Calculated properties

r²SCAN run on intermetallic ScZrSn4 [I4_1md] finished: net magnetic moment μ = 0.00 μ_B/atom
HSE06 run on barium cadmium tungsten oxide Ba2CdWO6 [I4/m] finished: net magnetic moment μ = 0.00 μ_B/atom